Calculated properties

Within r2SCAN, In2PdLa6 [P-62m, No. 189] is found to have a site-projected magnetic moment of In of -0.05 μ_B.

Pt2Pd5Fe4 [C2/m, No. 12] was studied in r2SCAN, where its site-projected magnetic moment of Pt equals 0.43 μ_B.